We ran DFT-r2SCAN on Ti2Ni2Ga in P42/mnm and found that its ω_p is 3.08 eV, its RMS Fermi velocity is 2.75 ×10⁵ m/s, its λ × ρ_0 is 15.0 ×10⁻¹⁶ Ω m², its minimum unscreened plasma frequency is 2.22 eV, its ω_p,max is 4.31 eV and its product of resistivity and electron mean free path along the most favourable axis is 8.02 ×10⁻¹⁶ Ω m².